DFT results

At the r2SCAN+rVV10 level, C₈H₁₅Cl₃N₂O₄ in P2₁ shows a conduction-band effective mass of 12.00 m_e. At the HSE06+D3(BJ) level, tribromofluoromethane (CBr₃F) in Pnma (at 3 GPa) (remark: doubtful) shows a conduction-band effective mass of 2.74 m_e. At the r2SCAN level, ordered Ga₀.₆₂₅In₀.₃₇₅P in P3m1 shows a conduction-band effective mass of 0.19 m_e. According to HSE06, CaMgW₂O₈ in I4̄ (remark: doubtful) has a conduction-band effective mass of 2.14 m_e. At the r2SCAN+D3(BJ)-ATM level, C6H2B2Cl2Se4 in P-1 shows a conduction-band effective mass of 1.18 m_e. At the PBEsol+D3 level, Mg2Ge2PSbAs2 in C2 shows a conduction-band effective mass of 0.08 m_e. At the r2SCAN+U level, Sr₂LuFeO₆ in Fm3̄m shows a conduction-band effective mass of 1.60 m_e. According to PBEsol, RbTlZn2Sb2 in P-3m1 (remark: doubtful: the gap is so narrow that the bands may be inverted) has a conduction-band effective mass of 0.04 m_e. According to HSE06, wurtzite-derived Zn₂PN₃ ([100] axis strained uniaxially by +1.2%) has a conduction-band effective mass of 0.34 m_e. According to r2SCAN+rVV10, KCdScBr₆ in P3̄1c has a conduction-band effective mass of 2.40 m_e. According to r2SCAN+U, Fe(SeO4)F in C2/c has a conduction-band effective mass of 4.70 m_e. At the r2SCAN level, Li2BaSnS4 in I-42m shows a conduction-band effective mass of 0.64 m_e. At the r2SCAN level, ordered Cs₀.₅Li₀.₅GaH₄ in R3̄ shows a conduction-band effective mass of 0.61 m_e. According to r2SCAN, EuGd₂O₄ in Fd3̄m has a conduction-band effective mass of 0.82 m_e. At the PBEsol level, CsBrF₂ in P6₃/mmc shows a conduction-band effective mass of 1.17 m_e. At the PBEsol level, BaSBr in Immm shows a conduction-band effective mass of 0.86 m_e. At the r2SCAN+U level, NiTcF₆ in R3̄ shows a conduction-band effective mass of 15.00 m_e. At the r2SCAN+U+rVV10 level, MnPdBr₆ in C2/m shows a conduction-band effective mass of 0.81 m_e. According to r2SCAN+rVV10, Tl₄PuCl₇ in C2/m has a conduction-band effective mass of 18.00 m_e. At the r2SCAN+rVV10 level, Sr₂GaAlTe₅ in Cmc2₁ shows a conduction-band effective mass of 0.32 m_e. According to r2SCAN, Pb6MoW3O18 in R3 (on the lattice of Ba6MoW3O18) (remark: doubtful) has a conduction-band effective mass of 6.62 m_e. At the r2SCAN level, YAmV₂O₈ in I4̄m2 shows a conduction-band effective mass of 39.00 m_e. According to LDA, MgCd₅S₆ in C222 has a conduction-band effective mass of 0.14 m_e. According to r2SCAN, Cu₃Al₂(SeO₃)₆ in P2₁/c has a conduction-band effective mass of 47.00 m_e. At the HSE06 level, MgIn2SnN4 in I-42m shows a conduction-band effective mass of 0.13 m_e. According to r2SCAN, CaPd(BO₃)₂ in R3̄ has a conduction-band effective mass of 3.60 m_e. According to HSE06+D3(BJ), C₂₂H₁₈O₂ in P1̄ (at 0.5 GPa) (remark: doubtful: the cell isn't fully relaxed) has a conduction-band effective mass of 9.21 m_e. According to r2SCAN+U+rVV10, FeInO₂Cl₂ in Pmm2 has a conduction-band effective mass of 7.80 m_e. At the r2SCAN level, TaCoGe in F4̄3m shows a conduction-band effective mass of 1.40 m_e. According to HSE06, ordered K₀.₅Rb₀.₅LiTe in P4mm has a conduction-band effective mass of 0.25 m_e. At the r2SCAN+U level, MgCr₂O₂(PO₄)₂ in P1̄ shows a conduction-band effective mass of 3.00 m_e. According to r2SCAN+rVV10, C₁₁H₂₀Cl₃GaN₂ in P1̄ has a conduction-band effective mass of 6.50 m_e.